Crystal & Space group & Case & Functional & Remark & Result \\
\hline
Bi6 Ir1 Rh1 & P-1 & - & r2SCAN+rVV10 & - & N_4d(E_F) of Rh in states/(eV·Rh atom) 0.57; N_5d(E_F) of Ir in states/(eV·Ir atom) 0.50; N_6s(E_F) of Bi in states/(eV·Bi atom) 0.042; N_6p(E_F) of Bi in states/(eV·Bi atom) 0.38 \\
As1 S1 & P212121 & - & r2SCAN+rVV10 & - & As 4s orbital occupancy per atom 1.8; As 4s-band center vs. VBM (occupied states) -9.84 eV; As 4p orbital occupancy per atom 2.8; S 3p orbital occupancy per atom 4.4; S 3p-band center vs. VBM (occupied states) -2.61 eV \\
Ba5Bi2O10 & Cc & interstitial H, in equilibrium with the phases into which the crystal would decompose & r2SCAN with HSE06 band edges & further charges may be stable & energy of formation for net charge +1 with the electron chemical potential at the VBM -1.75 eV; energy of formation for net charge -1 with the electron chemical potential at the VBM 2.42 eV \\
LaSmO2Te & I4mm & temperature: 300 & r2SCAN meta-GGA & - & largest principal value of the r2SCAN BTE lattice thermal conductivity tensor at 300 K 8.76 W/(m·K); average lattice thermal conductivity κ_L at 300 K without isotope scattering (Boltzmann transport equation, r2SCAN) 7.08 W/(m·K); four-phonon contribution to the total scattering rate of heat-carrying phonons at 300 K (BTE, r2SCAN) 12.7 %; thermal-conductivity-weighted median phonon mean free path at 300 K from r2SCAN BTE calculations 17.1 nm; κ_ph,a (300 K, r2SCAN BTE) 8.76 W/(m·K); κ_ph(300 K) parallel to b from the Peierls–Boltzmann equation at the r²SCAN level 8.76 W/(m·K) \\